DFT results

At the GGA-PBEsol level, rhombohedral platinum monoboride (PtB) (R-3m) shows a total magnetic moment per formula unit of 0.00 μB.
At the r²SCAN level, rhombohedral B2MgO6Si (R-3) shows a total spin moment of 0.00 μB/formula unit.